Simulation summary

Task: estimate the HSE06 result for a (01-1) slab of triclinic Co(C4H6N8)(N3)2 (#2) (HN3 termination above CHN3, from the bulk band edges).
Answer: E_vac − E_VBM 6.05 eV

Q: What does r2SCAN give for the (0001) surface of Ba2La2ZnW2O12 (R-3) (ending in Ba over 3 O, from the bulk band edges)?
A: The E_vac − E_VBM is 4.59 eV.

Q: What does HSE06 give for a (211) slab of α-Ca3N2 (half a layer of Ca2N2 termination above CaN, from the bulk band edges)?
A: The E_vac − E_VBM is 3.44 eV.

Q: What does r2SCAN give for a (100) slab of orthorhombic YWB4 (#55) (B (out of YWB) termination above B, YW (out of YWB), B, B, B, B, YWB, B, B, YWB and B, from the bulk band edges)?
A: The E_vac − E_VBM is 4.42 eV.